* LiMnSn2S6 in C2/m: PBE total magnetic moment 0.00 μB/formula unit
* Sc3Zr2Pt3 in P6_3/mcm: r2SCAN (remark: the magnetic order is undecided) net magnetic moment per f.u. 0.00 Bohr magnetons
* Fe3O2F5 in Cc: r2SCAN+U net magnetic moment 0.00 μB per formula unit
* CeIrAl4Si2 in P4/mmm: mBEEF (remark: other calculations of this phase find no net moment) net magnetic moment 1.12 μB per formula unit
* InBr3 in C2/m: r2SCAN+rVV10 total spin moment 0.00 μB per formula unit
* NiMoO(PO4)2 in Pnma: r2SCAN+U (remark: the magnetic order is undecided) total magnetic moment 2.00 μB per formula unit
* Cs3U2SCl10 in I4/mmm: r2SCAN+U total magnetic moment 3.00 μB/formula unit
* Li2Mo3Te7I6 in P3: r2SCAN+D4 total spin moment 0.00 μB per formula unit
* MgV3O6 in P2_1: r2SCAN+D3 total magnetic moment 5.0 μB/formula unit
* orthorhombic YCrO3: LDA (remark: not the ground state) total spin moment per formula unit 3.0 μB
* Sc5SbSe4 in C2/m: r2SCAN net magnetic moment 0.00 μB per formula unit
* β-BiAsO4: vdW-DF-cx net moment per formula unit 0.00 μB
* CsFeP in P4/nmm: PBE magnetic moment per formula unit 0.17 μB
* MnNi2Al in P4/mmm: WC total magnetic moment per formula unit 4.21 μB
* GdYH2O2 in P4/nmm: r2SCAN magnetic moment 0.00 μB per formula unit
* CaUSi4 in I-4m2: r2SCAN (remark: another spin order may be lower) total spin moment per formula unit 2.50 μB